the Co-Pd-Pt compound CoPd$_3$Pt$_3$ (R3m) was studied in PBEsol+DMFT, where its Sommerfeld parameter γ equals 80.29 mJ/(mol K²). tantalum ruthenium germanide (Ta$_2$RuGe$_2$) (P4/mbm) was studied in PBEsol+DMFT, where its Sommerfeld parameter γ equals 3.170 mJ/(mol K²). Within r2SCAN, W$_{0.63}$Ti$_{0.19}$Al$_{0.18}$ metallic glass (remark: a learned potential made the glass; some cells are partly ordered) is found to have an electronic DOS g(E$_F$) of 0.69 per eV per atom and an unrenormalized Sommerfeld coefficient γ of 1.9 ×10⁻⁴ k_B/K per atom. C18H16MnN5O4 (P-1) was studied in r²SCAN+rVV10, where its vibrational contribution to the entropy at 50 K equals 48 J/(mol K), its vibrational contribution to the entropy at 100 K equals 128 J/(mol K), its vibrational contribution to the entropy at 200 K equals 282 J/(mol K), its vibrational contribution to the entropy at 298 K equals 422 J/(mol K), its vibrational contribution to the entropy at 600 K equals 801 J/(mol K) and its vibrational contribution to the entropy at 1000 K equals 1197 J/(mol K). Within PBEsol+DMFT, the Mn-Ta-Nb compound MnTaNb (P3m1) is found to have a Sommerfeld parameter γ of 5.676 mJ/(mol K²). Within r2SCAN, Ti$_{0.47}$Zr$_{0.27}$Al$_{0.26}$ metallic glass (remark: a learned potential made the glass; some cells are partly ordered) is found to have an electronic DOS g(E$_F$) of 1 per eV per atom and an unrenormalized Sommerfeld coefficient γ of 2.9 ×10⁻⁴ k_B/K per atom. YPt2ZnGa (I-4m2) was studied in r2SCAN, where its E_above_hull equals 41 meV/atom, its atomisation energy per atom equals 4.91 eV/atom, its electronic DOS g(E$_F$) equals 0.44 per eV per atom, its unrenormalized Sommerfeld coefficient γ$_0$ equals 5.15 mJ/(mol K²), its D$_{calc}$ equals 11.16 g/cm³ and its formation energy per atom including spin-orbit coupling equals -0.930 eV/atom. lithium manganese vanadium selenide (Li$_3$MnV$_2$Se$_6$) (C2/m) was studied in r2SCAN, where its E_above_hull equals 13 meV/atom, its atomisation energy per atom equals 3.82 eV/atom, its electronic DOS g(E$_F$) equals 0.23 per eV per atom, its unrenormalized Sommerfeld coefficient γ$_0$ equals 6.6 mJ/(mol K²) and its D$_{calc}$ equals 4.82 g/cm³. the Sc-Rh-Ir compound Sc$_4$Rh$_3$Ir (Im-3m) was studied in r²SCAN, harmonic, where its edge wavenumber ratio ν$_{high}$/ν$_{low}$ for the first gap in the r2SCAN lattice vibration spectrum (1 in the absence of a gap) equals 1, its r2SCAN ZPE equals 33.3 meV/atom and its harmonic vibrational entropy at 298 K from r2SCAN equals 250.4 J/(mol K). Within r2SCAN, the Zn-Ga-Sn compound ZnGa$_4$Sn (P6/mmm) is found to have an E_above_hull of 206 meV/atom, an atomisation energy per atom of 2.48 eV/atom, an electronic DOS g(E$_F$) of 0.42 per eV per atom, an unrenormalized Sommerfeld coefficient γ$_0$ of 6.00 mJ/(mol K²), a D$_{calc}$ of 6.51 g/cm³ and a formation energy per atom including spin-orbit coupling of 0.208 eV/atom. Within PBEsol+DMFT, cesium rubidium rhodium oxide (CsRb$_2$RhO$_4$) (I-4m2) (-1% [001] uniaxial strain) is found to have a Sommerfeld parameter γ of 12.296 mJ/(mol K²). Within r²SCAN, harmonic, at constant volume, Hf$_5$C$_4$N (R-3m) is found to have a harmonic heat capacity C$_V$ at 298 K (r2SCAN) of 189 J/(mol K).